Computed values

| Crystal | Space group | Theory | Result |
|---|---|---|---|
| PtCu3 | Pm-3m | PBE+D3 | volume of the conventional unit cell (4 atoms) 49.48 Å³; volume per atom 12.37 Å³ |
| lawrencite (iron(II) chloride) | No. 166 | DFT (PBE) | unit cell volume (hexagonal axes) 221.5 Å³; number of formula units Z 3 |
| CdHg3Te4 | No. 38 | r2SCAN meta-GGA | cell volume 598.9 Å³; number of formula units Z 2 |
| 3R-tungsten(IV) selenide | - | rev-vdW-DF2 | unit-cell volume (hexagonal axes, 9 atoms) 185.9 Å³ |
| indium(II) selenide | No. 58 | r2SCAN meta-GGA | volume of the conventional unit cell 222.0 Å³; number of formula units Z 4 |
| niobium metal | No. 227 | TM | cell volume 444.7 Å³; number of atoms in the cell 24; volume per atom 18.53 Å³ |
| NbS6SnTi | No. 156 | r2SCAN+rVV10 | cell volume V (Z = 1) 185.2 Å³ |
| L12 Ni3Sn | - | DFT (PBEsol) | unit cell volume (Z = 1) 49.74 Å³; volume per atom 12.43 Å³ |